Within r2SCAN meta-GGA, FePS (Pmn21) (at 300 K) (remark: metallic, and in good metals electrons carry most of the heat; the lattice part leaves out scattering by electrons, so may be too high) is found to have a phononic part of the thermal conductivity of 44 W/(m K), a phonon thermal conductivity of the isotopically pure crystal of 46 W/(m K), a lattice thermal conductivity at a grain size of 100 nm of 26 W/(m K), a thermal diffusivity of the lattice of 17 mm²/s, a volumetric heat capacity at constant volume of 2.54 MJ/(m³ K) and a heat-capacity-weighted relative anharmonic linewidth (% of phonon frequency) of 0.22.
Within r2SCAN+U+rVV10, Cl6HNiRb2 (C2/m, No. 12) is found to have a 4p-projected electron count per Rb site in the occupied bands of 6.0, a DOS-weighted average of E − E_VBM over occupied Rb 4p states of -8.44 eV, a 3d-projected electron count per Ni site in the occupied bands of 8.2, a DOS-weighted average of E − E_VBM over occupied Ni 3d states of -3.41 eV, a 1s-projected electron count per H site in the occupied bands of 0.5 and a DOS-weighted average of E − E_VBM over occupied H 1s states of -5.20 eV.
Within r2SCAN meta-GGA, the 193Ir Mössbauer effect in IrPdPt (P3m1, No. 156) is found to have an isomer shift at Ir nuclei with respect to a metallic Ir absorber of -0.12 mm/s.
Holes in Sr2ScInS5 (Cmc21) was studied in HSE06+SOC, where its maximum S²σ/τ at 600 K equals 12 ×10¹⁰ W/(m K² s) and its maximum S²σ/τ at 900 K equals 20 ×10¹⁰ W/(m K² s).
Within r2SCAN+rVV10 and HSE06, C8H8Br2CoN2S2 (C2/c, No. 15) is found to have a maximum polar LO phonon wavenumber of 3479 1/cm.
Within RPA@r2SCAN, elemental gallium (Fm-3m, No. 225) is found to have an energy per atom referenced to the Pa-3 structure of -34.45 meV per atom.
Within r2SCAN meta-GGA, a complex of a hydrogen interstitial defect and a zirconium substitutional on silicon in alpha-quartz silicon(IV) oxide is found to have a (+/-) transition level above the valence band of 4.00 eV.
An oxygen interstitial in O4Y2Zn (C2/m, No. 12) (in the growth that favours it most) was studied in r2SCAN with HSE06 band edges, where its E_form at the VBM (q = +2) equals 1.13 eV, its E_form at the VBM (q = +1) equals 2.24 eV, its E_form at the VBM (q = 0) equals 2.09 eV, its E_form at the VBM (q = -1) equals 2.86 eV and its E_form at the VBM (q = -2) equals 4.38 eV.
Within HSE06 hybrid DFT, a Ba10O24P6S(01-11) slab (P-3, No. 147) (O-terminated, with Ba, O, O, PO, Ba, O, Ba, O, P and BaO3 beneath, from the bulk band edges) is found to have a conduction band minimum below the vacuum level of 0.38 eV.
CaMnO4Si (Pnma, No. 62) was studied in r2SCAN+U (remark: without LO-TO splitting), where its highest Γ-point phonon frequency equals 938 1/cm.
Within r2SCAN+SOC, FeCo2CuN (P4/mmm) is found to have an orbital contribution to the Cu magnetic moment with spins oriented along the c axis of 0.006 Bohr magnetons, an orbital contribution to the N magnetic moment with spins oriented along the c axis of 0.003 Bohr magnetons and a Co orbital magnetic moment (spin quantization axis along a) of 0.061 Bohr magnetons.
zinc dinitrate (R-3, No. 148) was studied in r2SCAN+SOC, where its E_g (r2SCAN+SOC) equals 3.80 eV.
Within r2SCAN with HSE06 band edges, a sodium interstitial in sodium zinc orthophosphate (P21/c, No. 14) (in the growth that favours it most) (remark: further charges may be stable) is found to have an E_form at the VBM (q = +1) of -3.49 eV and an E_form at the VBM (q = 0) of 1.60 eV.
A neutral nickel-site vacancy (4-fold site) in Ge4IrNi3Y2 (P-4m2, No. 115) (30-atom cell, from the pure elements) was studied in HSE06 hybrid DFT (remark: doubtful: it includes the strain energy of another functional's geometry), where its defect formation energy equals 1.54 eV.
Within r2SCAN+SOC, electrons in the conduction band of BaMg3N4Ti (Cm, No. 8) is found to have a thermopower at 600 K for a doping level of 1e+18 cm⁻³ of -746 μV K⁻¹, a thermopower at 600 K for a doping level of 1e+19 cm⁻³ of -548 μV K⁻¹, a thermopower at 600 K for a doping level of 1e+20 cm⁻³ of -350 μV K⁻¹ and a thermopower at 600 K for a doping level of 1e+21 cm⁻³ of -160 μV K⁻¹.
Within LDA (VWN), ordered Ba0.5Sr0.5InO3 (Fm-3m, No. 225) (remark: doubtful: it includes the strain energy of another functional's geometry) is found to have an E_mix (ref. BaInO3 and SrInO3, both Pm-3m) of 3.063 meV per atom.
Within r2SCAN meta-GGA, GaIrSc (Pnma, No. 62) is found to have a magnitude of the Ga quadrupole coupling constant of 25.3 MHz and a highest NQR transition frequency for Ga of 13.4 MHz.
Within r2SCAN+rVV10, scandium sesquitelluride (Immm, No. 71) is found to have an averaged Sc self-IFC of 91 N/m and an averaged Te self-IFC of 89 N/m.
Within RPA+ on HSE06's orbitals, barium vacancy diffusion in rock-salt baria (2- charge state) (remark: not checked against measurements) is found to have a migration energy for a single jump over the shortest distance (3.92 Å) of 1.45 eV.
C2N2S (Cmce, No. 64) (on the lattice of C2N2Se) was studied in HSE06+D3, where its average nearest-neighbor distance equals 1.262 Å and its average S-site bond length (2 nearest neighbors) equals 1.689 Å.
molybdenum(IV) selenide (P31m, No. 157) was studied in HSE06 hybrid DFT, where its computed electronic band gap equals 0.60 eV. Measurements on MoSe2 (2H, P63/mmc) find a band gap of 1.1 eV (bulk, indirect).
Within r2SCAN+rVV10, Br2Cs2F4Zr (I4/mmm, No. 139) is found to have a hull distance of 97 meV per atom, a cohesive energy of the solid of 4.65 eV/atom and a ρ of 4.27 g/cc.
Within r2SCAN meta-GGA, D022 MoNi3 is found to have an electronic density of states near the Fermi level (within about 0.2 eV) of 0.714 states/eV per atom, an average Fermi velocity of 3.229 10⁵ m/s, a direction-averaged Drude plasma frequency of 4.546 eV, an intraband plasma frequency ω_p (E ∥ ab) of 5.276 eV, a ρ × λ (directional average) of 8.741 10⁻¹⁶ Ω m² and a basal-plane ρλ of 6.549 10⁻¹⁶ Ω m².
Within r2SCAN+rVV10, AgGeMn2Te4 (I-42m, No. 121) is found to have a modulus of rigidity (G) of 10.6 GPa, a Young's modulus of elasticity of 29.2 GPa, a Poisson coefficient of 0.38, a ρ of 5.32 g/cc, a B of 42.0 GPa and a universal anisotropy index A^U of 0.47.